DFT results

crystal; symmetry; case; functional; proportion of lattice thermal conductivity due to intermode tunnelling at 300 K (Boltzmann transport, ML interatomic potential, modified mass for one element) [%]; four-phonon scattering fraction for heat-carrying phonons at 300 K (BTE, MLIP, one element's mass changed) [%]; phonon mean free path at 50% cumulative lattice thermal conductivity at 300 K (BTE, machine-learning potential, one element's mass changed) [nm]; κ_lat(300 K) along the a axis from the BTE with MLIP force constants and mass substitution on one element [W/(m K)]; BTE-calculated LTC along the b axis at 300 K using a machine-learned force field with one element assigned a different mass [W/(m K)]; κ_lat,c (300 K, BTE, ML potential, mass substitution on one element) [W/(m K)]
AlZnON; R3m; temperature: 300, grain: 20, mass of: Al, mass: 69.7; Boltzmann equation in PET-MAD, on a structure that the potential relaxed and DFT didn't, with Al's mass set to 69.7; 0.68; 4.8; 228.3; 69.53; 69.53; 61.33